Computed values

formula  symmetry  method  result
RbHgBiBrCl5  #1  DFT-PBEsol  volume of the unit cell 307.8 Å³; number of formula units Z 1
HfZrPtS6  #156  r2SCAN+D3(BJ)  cell volume V (9 atoms) 190.7 Å³
MoTiSe4  #12  rev-vdW-DF2  volume of the unit cell 248.1 Å³; number of formula units Z 2
BaMg2F6  Fm-3m  r2SCAN+rVV10  volume of the conventional unit cell (36 atoms) 495.0 Å³